CsBe2AlS4 in Ima2 / r²SCAN+rVV10 / conventional cell volume (32 atoms): 796.8 Å³
Tl2ZrS3 in P21/m / r²SCAN+rVV10 / conventional cell volume: 303.4 Å³ / number of atoms in the cell: 12 / volume per atom: 25.28 Å³
CuScS2 in P3m1 / r²SCAN+rVV10 / conventional cell volume: 71.60 Å³ / number of formula units Z: 1 / volume per atom: 17.90 Å³
FeSi-type RuSi in P213 / r²SCAN+rVV10 / conventional cell volume (Z = 4): 103.4 Å³ / volume per atom: 12.93 Å³
CaIn2SbP in P63mc / SevenNet-0 (machine-learned potential) / conventional cell volume (10 atoms): 292.7 Å³ / volume per atom: 29.27 Å³
Ca3Os2Tc2O12 in P1 / r2SCAN / conventional cell volume: 224.4 Å³ / number of atoms in the cell: 19
ordered HgSe0.5S0.5 in P3m1 / r²SCAN+rVV10 / conventional cell volume: 109.1 Å³ / number of atoms in the cell: 4 / volume per atom: 27.28 Å³
Y2InGaSe6 in P-3m1 / PBE / conventional cell volume: 298.2 Å³ / number of formula units Z: 1
BaSbF in Pnma / r²SCAN+rVV10 / conventional cell volume: 346.0 Å³ / number of atoms in the cell: 12
VPt2Si3 in Pmc21 / PET-OMAD-S (machine-learned potential) / conventional cell volume: 169.0 Å³ / number of formula units Z: 2
LiRhIn2 in Fm-3m / PBEsol / conventional cell volume: 265.3 Å³ / number of formula units Z: 4
Ti3VSi4 in Pm / r2SCAN / conventional cell volume: 114.4 Å³ / number of formula units Z: 1 / volume per atom: 14.31 Å³
YHBrI in P63mc / rev-vdW-DF2 / conventional cell volume (8 atoms): 193.6 Å³ / volume per atom: 24.21 Å³
Mg2CdO3 in P-3m1 / HSE06 / conventional cell volume (6 atoms): 63.18 Å³
Fe9Co5Ni2 in P4/mmm / PBEsol / conventional cell volume: 176.3 Å³ / number of atoms in the cell: 16
Mo2RuCu in Fm-3m / r2SCAN / conventional cell volume (16 atoms): 228.9 Å³ / volume per atom: 14.31 Å³
Fe2Si5 in P4/mmm / PET-OMAD-S (machine-learned potential) / conventional cell volume: 180.1 Å³ / number of atoms in the cell: 14
HfZr3O8 in I-42m / PBEsol / conventional cell volume: 264.5 Å³ / number of formula units Z: 2
SrZrBi2O8 in C2/m / r²SCAN+D3(BJ)-ATM / conventional cell volume (Z = 2): 345.2 Å³
MgCoN in P42/mmc / r2SCAN / conventional cell volume (Z = 2): 73.02 Å³
ScNb7O12 in R3 / r2SCAN / conventional cell volume (hexagonal axes): 819.0 Å³ / number of formula units Z: 3
Gd3Fe4CmO12 in Pm / r²SCAN+U / conventional cell volume: 232.4 Å³ / number of atoms in the cell: 20
double perovskite LiLa2NbO6 / HSE06 / conventional cell volume: 257.8 Å³ / number of formula units Z: 2
GeSe in Cmcm / LDA / conventional cell volume: 170.5 Å³ / number of formula units Z: 4 / volume per atom: 21.31 Å³
NaTaN2 in R-3m / r2SCAN / conventional cell volume (hexagonal axes, Z = 3): 142.7 Å³ / volume per atom: 11.89 Å³
TiMo2ReS8 in P3m1 / PBE+D3(BJ) / conventional cell volume: 208.8 Å³ / number of atoms in the cell: 12
double perovskite La2NiPtO6 / HSE06 / conventional cell volume: 247.8 Å³ / number of formula units Z: 2 / volume per atom: 12.39 Å³
ZnNi3O4 in P4/mmm / r²SCAN+U / conventional cell volume: 668.9 Å³ / number of atoms in the cell: 72
In3AlN2SbP in Cm / PET-OMAD-S (machine-learned potential) / conventional cell volume: 328.4 Å³ / number of formula units Z: 2
KGaSnO4 in P63 / PBEsol / conventional cell volume: 251.2 Å³ / number of formula units Z: 2
Rb2NaAs in Cmcm / PBEsol / conventional cell volume: 561.2 Å³ / number of atoms in the cell: 16 / volume per atom: 35.07 Å³
MnSc4Cr5ReO28 in P1 / r²SCAN+rVV10 / conventional cell volume (39 atoms): 609.6 Å³